First-principles data

Task: estimate the r2SCAN+rVV10 shifted to the HSE06 gap result for triclinic NaInSn2Br6 (#1).
Answer: n (λ = 589 nm, E at 8° to c) 2.20, index of refraction at 589 nm approximately perpendicular to the bc-plane 2.24 and refractive index at 589 nm for light polarized at 28° to b 2.36

Q: What does r2SCAN shifted to the HSE06 gap give for perovskite PrRhO3?
A: The refractive index na at 589 nm is 3.09, the n (E ∥ b, λ = 589 nm) is 2.93 and the refractive index along the c axis at 589 nm is 2.99.